Calculated properties

Sc<sub>3</sub>Zn<sub>8</sub>Al (space group R3m) | r2SCAN | spin polarization of the density of states at the Fermi level 22 %